Ta (space group Fd-3m) by r2SCAN => density 16.18 g/cm³, mean distance to the nearest neighbour 2.856 Å, lattice constant a 7.638 Å, mean distance from Ta to its 6 nearest neighbours 2.856 Å [experiment: Ta (Im-3m): density 16.654 g/cm³ (given as specific gravity)]
Zn3V2O8 (space group R-3m) by r2SCAN => density 4.93 g/cm³, energy above competing phases 22 meV/atom, cohesive energy 4.94 eV/atom [experiment: Zn3V2O8 (Cmce): density 5000 kg/m³]